Within DFT-r2SCAN, orthorhombic AuLi2 [Immm] (remark: doubtful) is found to have a conventional cell volume (Z = 2) of 89.77 Å³.
tetragonal ScTiP2 [P4/mmm] was studied in rev-vdW-DF2, where its volume of the conventional unit cell (4 atoms) equals 67.21 Å³.